{"formula": "Mg4NiIn8Sn3As16", "sg": "I-4m2, #119", "xc": "r2SCAN+rVV10", "crystallographic density Dx [g/cm^3]": 5.05, "decomposition energy (negative if stable) [meV atom⁻¹]": 78, "cohesive energy [eV per atom]": 3.21, "density of states at the Fermi level [per eV per atom]": 0.14}
{"formula": "Li4CoH4", "sg": "I4/m, #87", "xc": "r²SCAN", "crystallographic density Dx [g/cm^3]": 2.04, "decomposition energy (negative if stable) [meV atom⁻¹]": 117, "cohesive energy [eV per atom]": 2.56, "density of states at the Fermi level [per eV per atom]": 0.08}
{"formula": "SrAs2O6", "sg": "P-31m, #162", "case": "for T = 600 K", "xc": "r²SCAN", "median group velocity of heat-carrying phonons along the direction of highest thermal conductivity [km s⁻¹]": 2.7, "κ-weighted median phonon lifetime for transport along the most conductive direction [ps]": 3.7}
{"formula": "MoO(SO4)", "sg": "P-1, #2", "xc": "HSE06", "high-frequency relative permittivity": 5.11, "refractive index": 2.26, "Δn": 1.229, "R (below Eg)": 0.149, "electronic polarisability [Å³ per formula unit]": 12.1}
{"formula": "Bi2Se2Te", "case": "two-dimensional crystal", "xc": "N12-SX", "remark": "doubtful", "IP [eV]": 5.7}
{"formula": "V6IrGe", "sg": "Pm-3, #200", "xc": "r²SCAN", "Vzz at the V nucleus [×10²¹ V/m²]": -2.93, "electric field gradient asymmetry η at the vanadium nucleus": 0.89, "absolute value of the nuclear quadrupole coupling constant of vanadium [MHz]": 3.69, "frequency of the uppermost V NQR line [MHz]": 0.723, "Vzz at the Ir nucleus [×10²¹ V/m²]": 0.00, "Vzz at the Ge nucleus [×10²¹ V/m²]": 0.00}
{"formula": "NbIrCu4", "sg": "F-43m, #216", "case": "neutral iridium vacancy, 24-atom host supercell, chemical potentials taken from the elemental phases", "xc": "r²SCAN", "ΔEf [eV]": 3.6}
{"formula": "Zr3Pd4As4", "sg": "Pm, #6", "xc": "r2SCAN + spin-orbit coupling", "remark": "The undoped crystal's own electrons and holes change the coefficient by 10 μV/K or more up to 10²⁰ per cm³ at 300 K, up to 10²¹ at 600 K and up to 10²¹ at 900 K, and the second set's often at heavier doping and lower temperature too. Those values, of which some even have their sign reversed, hang on the overlap, and on giving electrons and holes the same relaxation time. r2SCAN can close a real gap. HSE06 gives these bands no gap", "thermopower S at room temperature (undoped, direction of third-highest electrical conductivity) [μV K⁻¹]": -7, "thermopower S at 600 K (undoped, direction of third-highest electrical conductivity) [μV K⁻¹]": -7, "thermopower S at 900 K (undoped, direction of third-highest electrical conductivity) [μV K⁻¹]": -14}
{"formula": "NbTaC", "sg": "P21/m", "xc": "vdW-DF2", "volume per atom [A^3/atom]": 15}
{"formula": "Ag2Cr2TiSe6", "sg": "P-31m, #162", "xc": "r²SCAN", "formation enthalpy [eV per atom]": -0.8}
{"formula": "Na2Ca(O2)2", "sg": "I-42d, #122", "xc": "derived from HSE06, and from the study of self-trapping (r2SCAN, with the carrier's self-interaction removed), with any spin-orbit correction", "computed bandgap with any SOC correction, minus the depth of the hole polaron level [eV]": 1.66}
{"formula": "LaSiAsO6", "sg": "P-6c2, #188", "xc": "r²SCAN", "bulk modulus B0 [GPa]": 179}
{"formula": "Pd(001) on TiO2(110) (brookite structure)", "xc": "r2SCAN+rVV10", "equilibrium interface separation deq [angstrom]": 1.86}
{"formula": "Ir7Ga3", "sg": "C2/m", "xc": "PBEsol", "volume per atom [A^3/atom]": 14}
{"formula": "brown phase BaNd2CuO5", "xc": "r²SCAN", "electron effective mass [m_0]": 8.80}
{"formula": "Sr2PdAu3Ga4", "sg": "P-4m2", "xc": "r²SCAN", "Sr-4d N(EF) per eV per Sr atom": 0.50, "Pd-4d N(EF) per eV per Pd atom": 0.23, "Au-5d N(EF) per eV per Au atom": 0.11, "Ga-4s N(EF) per eV per Ga atom": 0.064, "Ga-4p N(EF) per eV per Ga atom": 0.57}
{"formula": "La3CrS6", "sg": "Pnnm, #58", "xc": "HSE06", "computed bandgap [eV]": 1.1}
{"formula": "GeTa2Te6", "sg": "C2/c, #15", "xc": "r2SCAN+rVV10", "computed bandgap [eV]": 0.1}
{"formula": "LiAlGe(110) (F-43m) on InAs(110) (F-43m)", "xc": "r2SCAN+rVV10", "ideal work of separation [J/m2]": 1.66, "minimum interfacial distance [angstrom]": 2.51, "dipole-induced potential shift at the interface [eV]": -0.432}
{"formula": "MoSi2(110) (I4/mmm) on Ag3PSe4(010) (Pmn21)", "xc": "r2SCAN+rVV10", "minimum interfacial distance [angstrom]": 2.36, "dipole-induced potential shift at the interface [eV]": -0.757}
{"formula": "CsNaPb2Br6", "sg": "R3, #146", "case": "neutral lithium at an interstitial site, 30-atom supercell", "xc": "PBEsol+SOC", "remark": "doubtful: the moment doesn't fit the electron count, so bands are partly filled on this k-mesh", "M_tot per cell [μ_B]": 0.720, "largest local magnetic moment (spin contribution) [μ_B]": 0.180, "max. abs. orbital moment on a single atom [μ_B]": 0.061}
{"formula": "ZnInAlO4", "sg": "Cmcm, #63", "case": "substitutional nitrogen impurity at the oxygen site, 8g site at (0.24, 0.51, 0.25)", "xc": "r2SCAN with HSE06 band edges", "no-phonon line energy for electron trapping by the defect in charge state 0 [eV]": 1.87, "Franck–Condon relaxation energy on electron trapping by the 0 charge state [eV]": 0.98, "mean phonon energy Eph for capture of an electron by the 0 charge state [meV]": 58, "lower limit of the Huang-Rhys parameter for electron capture at q = 0": 16.9, "classical electron capture barrier for charge state 0 [eV]": 0.20, "peak emission energy Eem for electron capture at charge 0 (if radiative) [eV]": 0.88}
{"formula": "MnPO4", "sg": "P-1, #2", "xc": "r2SCAN+U", "largest local spin moment inside an integration sphere [μ_B]": 3.28}
{"formula": "CuInSn", "sg": "P42/mmc, #131", "xc": "r²SCAN", "(ρλ)_c [10⁻¹⁶ Ω m²]": 11.12}